MnFe3In4O12 in P-6m2 (pair: Fe Mn) was studied in a learned potential, where its minimum MLIP antisite pair formation energy (cells relaxed with the MLIP, not with DFT) equals -0.11 eV and its energy above the parent crystal of the most favorable other chemical ordering, from a machine-learning interatomic potential in cells optimized by it and not by DFT (smallest cells, or any if clearly below the parent) equals -4 meV atom⁻¹.